r2SCAN+rVV10 gives Tl3Cu2Br7 (thallium copper bromide) [I4/mmm] an energy above hull of 16 meV/atom, a cohesive energy of 2.81 eV/atom, a states at Fermi level of 0.21 per eV per atom, an unenhanced Sommerfeld coefficient of 6.0 mJ/(mol K²), a density of 6.48 g/cm³ and a formation energy with spin-orbit coupling of -0.627 eV/atom. DFT (r2SCAN) predicts that intermetallic ZrMoCr [Imma] has an energy above hull of 71 meV/atom, a cohesive energy of 4.93 eV/atom, a states at Fermi level of 0.55 per eV per atom, an unenhanced Sommerfeld coefficient of 3.90 mJ/(mol K²) and a density of 7.71 g/cm³. DFT (r2SCAN) gives intermetallic Mg8CuAg2 [C2/m] an energy above hull of 42 meV/atom, a cohesive energy of 2.20 eV/atom, a states at Fermi level of 0.30 per eV per atom, an unenhanced Sommerfeld coefficient of 7.9 mJ/(mol K²) and a density of 3.64 g/cm³. DFT (r2SCAN) predicts that intermetallic Fe2Pt9Zn [P4/mmm] has an energy above hull of 0.0 meV/atom, a cohesive energy of 5.49 eV/atom, a states at Fermi level of 0.76 per eV per atom, an unenhanced Sommerfeld coefficient of 21.5 mJ/(mol K²), a density of 18.23 g/cm³ and a formation energy with spin-orbit coupling of -0.308 eV/atom. r2SCAN+U predicts that Cs2MnCr3F12 (cesium manganese chromium fluoride) [R-3m] has an energy above hull of 0.0 meV/atom, a states at Fermi level of 0.24 per eV per atom, an unenhanced Sommerfeld coefficient of 9.9 mJ/(mol K²) and a density of 4.04 g/cm³. DFT (r2SCAN) predicts that NbMoAs4 (niobium molybdenum arsenide) [Cm] has an energy above hull of 19 meV/atom, a cohesive energy of 4.34 eV/atom, a states at Fermi level of 0.49 per eV per atom, an unenhanced Sommerfeld coefficient of 6.96 mJ/(mol K²) and a density of 7.68 g/cm³. r2SCAN+U gives CuNiPtO4 (copper nickel platinum oxide) [Imma] an energy above hull of 26 meV/atom, a states at Fermi level of 0.42 per eV per atom, an unenhanced Sommerfeld coefficient of 6.86 mJ/(mol K²), a density of 8.32 g/cm³ and a formation energy with spin-orbit coupling of -0.890 eV/atom. DFT (r2SCAN) gives intermetallic SrPd3Ag9 [C2/m] an energy above hull of 23 meV/atom, a cohesive energy of 3.23 eV/atom, a states at Fermi level of 0.30 per eV per atom, an unenhanced Sommerfeld coefficient of 9.2 mJ/(mol K²) and a density of 9.47 g/cm³. DFT (r2SCAN) gives La2YZrP4 (lanthanum yttrium zirconium phosphide) [P2/m] an energy above hull of 29 meV/atom, a cohesive energy of 5.64 eV/atom, a states at Fermi level of 0.23 per eV per atom, an unenhanced Sommerfeld coefficient of 4.40 mJ/(mol K²) and a density of 5.07 g/cm³. DFT (r2SCAN) gives intermetallic Ag3Au [Pmmm] an energy above hull of 9 meV/atom, a cohesive energy of 3.06 eV/atom, a states at Fermi level of 0.26 per eV per atom, an unenhanced Sommerfeld coefficient of 2.48 mJ/(mol K²), a density of 12.48 g/cm³ and a formation energy with spin-orbit coupling of -0.049 eV/atom. DFT (r2SCAN) gives TlAg2PbF8 [P2/m] an energy above hull of 33 meV/atom, a cohesive energy of 3.30 eV/atom, a states at Fermi level of 0.28 per eV per atom, an unenhanced Sommerfeld coefficient of 7.9 mJ/(mol K²), a density of 7.35 g/cm³ and a formation energy with spin-orbit coupling of -1.787 eV/atom. DFT (r2SCAN) gives intermetallic Ir2AuZn8 [Cmmm] an energy above hull of 70 meV/atom, a cohesive energy of 2.86 eV/atom, a states at Fermi level of 0.33 per eV per atom, an unenhanced Sommerfeld coefficient of 8.5 mJ/(mol K²), a density of 11 g/cm³ and a formation energy with spin-orbit coupling of -0.186 eV/atom. DFT (r2SCAN) gives intermetallic Sc3Ga2 [I4/mcm] an energy above hull of 0.0 meV/atom, a cohesive energy of 4.20 eV/atom, a states at Fermi level of 0.33 per eV per atom, an unenhanced Sommerfeld coefficient of 3.85 mJ/(mol K²) and a density of 4.48 g/cm³. DFT (r2SCAN) gives Th2Ni4ZnSi3 (thorium nickel zinc silicide) [P-4m2] an energy above hull of 0.0 meV/atom, a cohesive energy of 5.36 eV/atom, a states at Fermi level of 0.65 per eV per atom, an unenhanced Sommerfeld coefficient of 15.3 mJ/(mol K²), a density of 8.91 g/cm³ and a formation energy with spin-orbit coupling of -0.764 eV/atom. DFT (r2SCAN) gives Sc3ZnC (scandium zinc carbide) [Imma] an energy above hull of 0.0 meV/atom, a cohesive energy of 4.76 eV/atom, a states at Fermi level of 0.85 per eV per atom, an unenhanced Sommerfeld coefficient of 9.95 mJ/(mol K²) and a density of 3.94 g/cm³. DFT (r2SCAN) predicts that intermetallic RhPdCuSn [F-43m] has an energy above hull of 22 meV/atom, a cohesive energy of 4.53 eV/atom, a states at Fermi level of 0.58 per eV per atom, an unenhanced Sommerfeld coefficient of 5.48 mJ/(mol K²), a density of 10.87 g/cm³ and a formation energy with spin-orbit coupling of -0.355 eV/atom. DFT (r2SCAN) gives Ni4Rh4Ga [I4/mmm] an energy above hull of 87 meV/atom, a cohesive energy of 4.90 eV/atom, a states at Fermi level of 1.26 per eV per atom, an unenhanced Sommerfeld coefficient of 26.73 mJ/(mol K²) and a density of 10.65 g/cm³. DFT (r2SCAN) predicts that Ca2NiCuN (calcium nickel copper nitride) [P4/mmm] has an energy above hull of 111 meV/atom, a cohesive energy of 3.94 eV/atom, a states at Fermi level of 0.38 per eV per atom, an unenhanced Sommerfeld coefficient of 4.40 mJ/(mol K²) and a density of 4.13 g/cm³. DFT (r2SCAN) gives Y2MnIr4P3 (yttrium manganese iridium phosphide) [P-4m2] an energy above hull of 46 meV/atom, a cohesive energy of 6.06 eV/atom, a states at Fermi level of 0.37 per eV per atom, an unenhanced Sommerfeld coefficient of 8.7 mJ/(mol K²), a density of 11.25 g/cm³ and a formation energy with spin-orbit coupling of -1.033 eV/atom. DFT (r2SCAN) predicts that intermetallic AgAu5Sn6 [C2/m] has an energy above hull of 81 meV/atom, a cohesive energy of 3.33 eV/atom, a states at Fermi level of 0.38 per eV per atom, an unenhanced Sommerfeld coefficient of 10.7 mJ/(mol K²), a density of 11.05 g/cm³ and a formation energy with spin-orbit coupling of -0.031 eV/atom. DFT (r2SCAN) gives Sc4NbRu5 [P4/mmm] an energy above hull of 22 meV/atom, a cohesive energy of 5.99 eV/atom, a states at Fermi level of 0.50 per eV per atom, an unenhanced Sommerfeld coefficient of 11.8 mJ/(mol K²) and a density of 7.98 g/cm³. r2SCAN+rVV10 gives Sn3Bi2Sb6 (tin bismuth antimonide) [R-3m] an energy above hull of 22 meV/atom, a cohesive energy of 2.92 eV/atom, a states at Fermi level of 0.20 per eV per atom, an unenhanced Sommerfeld coefficient of 5.1 mJ/(mol K²), a density of 7.40 g/cm³ and a formation energy with spin-orbit coupling of 0.011 eV/atom. DFT (r2SCAN) gives Sc2ZrAu4Zn2 [Amm2] an energy above hull of 54 meV/atom, a cohesive energy of 4.03 eV/atom, a states at Fermi level of 0.60 per eV per atom, an unenhanced Sommerfeld coefficient of 12.78 mJ/(mol K²), a density of 11.03 g/cm³ and a formation energy with spin-orbit coupling of -0.690 eV/atom. r2SCAN+U predicts that NiCoRhO4 (nickel cobalt rhodium oxide) [P4122] has an energy above hull of 25 meV/atom, a states at Fermi level of 0.38 per eV per atom, an unenhanced Sommerfeld coefficient of 6.30 mJ/(mol K²) and a density of 6.35 g/cm³. DFT (r2SCAN) gives ScNbGa [P4/nmm] an energy above hull of 0.0 meV/atom, a cohesive energy of 4.92 eV/atom, a states at Fermi level of 0.35 per eV per atom, an unenhanced Sommerfeld coefficient of 2.46 mJ/(mol K²) and a density of 5.93 g/cm³. DFT (r2SCAN) gives intermetallic Ca5Cu3 [P4/mmm] an energy above hull of 88 meV/atom, a cohesive energy of 2.76 eV/atom, a states at Fermi level of 0.80 per eV per atom, an unenhanced Sommerfeld coefficient of 15.12 mJ/(mol K²) and a density of 3.03 g/cm³. DFT (r2SCAN) gives intermetallic Hf6CoRu5 [Immm] an energy above hull of 19 meV/atom, a cohesive energy of 6.97 eV/atom, a states at Fermi level of 0.36 per eV per atom, an unenhanced Sommerfeld coefficient of 10.2 mJ/(mol K²), a density of 13.51 g/cm³ and a formation energy with spin-orbit coupling of -0.780 eV/atom. DFT (r2SCAN) predicts that Sr3Ag2In [P4/mmm] has an energy above hull of 48 meV/atom, a cohesive energy of 2.59 eV/atom, a states at Fermi level of 0.63 per eV per atom, an unenhanced Sommerfeld coefficient of 8.88 mJ/(mol K²) and a density of 5.33 g/cm³. DFT (r2SCAN) predicts that HfCoB3 (hafnium cobalt boride) [Cmcm] has an energy above hull of 94 meV/atom, a cohesive energy of 6.59 eV/atom, a states at Fermi level of 0.14 per eV per atom, an unenhanced Sommerfeld coefficient of 1.65 mJ/(mol K²), a density of 9.87 g/cm³ and a formation energy with spin-orbit coupling of -0.663 eV/atom. DFT (r2SCAN) predicts that V8Zn2C3N3 [P-3m1] has an energy above hull of 75 meV/atom, a cohesive energy of 5.60 eV/atom, a states at Fermi level of 0.38 per eV per atom, an unenhanced Sommerfeld coefficient of 14.2 mJ/(mol K²) and a density of 6.17 g/cm³. DFT (r2SCAN) gives CrGaAl [P42/mmc] an energy above hull of 111 meV/atom, a cohesive energy of 3.37 eV/atom, a states at Fermi level of 0.48 per eV per atom, an unenhanced Sommerfeld coefficient of 3.42 mJ/(mol K²) and a density of 4.79 g/cm³. DFT (r2SCAN) predicts that intermetallic ZrCuGa5 [P4/mmm] has an energy above hull of 81 meV/atom, a cohesive energy of 3.66 eV/atom, a states at Fermi level of 0.35 per eV per atom, an unenhanced Sommerfeld coefficient of 5.67 mJ/(mol K²) and a density of 7.15 g/cm³.